hexagonal Ca$_{2}$Co$_{12}$P$_{7}$(10-10) surface (P-6), outermost layer CoP, subsurface Co by r2SCAN → work function 4.6 eV
CuMg2InS4 (I-42m) by r2SCAN → bulk over shear modulus 2.83, longitudinal sound speed 5.36 km/s, transverse sound speed 2.63 km/s, mean sound speed 2.95 km/s, Debye temperature 314 K, minimum lattice thermal conductivity 0.75 W/(m K)
rhombohedral Ba$_{2}$BiTaO$_{6}$, point defect $\mathrm{Al_{Ta}}$, 1-in-4 replacement by r2SCAN → substitution energy 4.1 eV
Y3Pt4Ge2 (C2/m) by r2SCAN → volume 20 Å³/atom
cubic Pb$_{2}$CrReO$_{6}$ (Fm-3m) by PBEsol (remark: doubtful) → lattice constant a 7.810 Å, density 10.44 g/cm³, mean distance to the nearest neighbour 2.113 Å
orthorhombic La$_{2}$GaAs (Cmcm) by r2SCAN+rVV10 → absorption of a small sphere in water (400 to 700 nm) 14 μm²/μm³, absorption of a small sphere in water (700 to 1350 nm) 5.9 μm²/μm³
a-Al$_{20.6}$Hf$_{16.2}$O$_{63.2}$ by r2SCAN+rVV10 (remark: a learned potential made the glass; this method failed its lab check; its conductivities tend to be low) → Allen-Feldman thermal conductivity at 300 K 0.949 W/(m K), thermal diffusivity at 300 K 0.374 mm²/s
cubic TiRu(111)/rhombohedral bismuth telluride (0001) interface by r2SCAN+rVV10 (remark: this method failed a lab check: work of separation) → work of separation 2.50 J/m²
rutile tin dioxide (P4$_{2}$/mnm), $\mathrm{In_{Sn}}$–$\mathrm{Al_{Sn}}$ by HSE06 (remark: the host may rearrange around Al_Sn–In_Sn(+1)) → binding energy (positive if they attract) (Al_Sn(+1) + In_Sn(0) → Al_Sn–In_Sn(+1)) 1.09 eV
monoclinic BiGeTe$_{3}$ (C2/m) by HSE06+SOC → undoped Seebeck coefficient (300 K) -4 μV/K, undoped Seebeck coefficient (600 K) -32 μV/K, undoped Seebeck coefficient (900 K) -41 μV/K
Sr4FeRuO8 (Cmmm) by r2SCAN+U → energy above hull 0.0 meV/atom, density 5.49 g/cm³
orthorhombic SrAgGaAl$_{2}$ (Imm2) by r2SCAN → field gradient Vzz (Ga) 2.62 ×10²¹ V/m², field gradient's asymmetry (Ga) 0.43, quadrupole coupling size (Ga) 10.8 MHz, highest NQR line (Ga) 5.57 MHz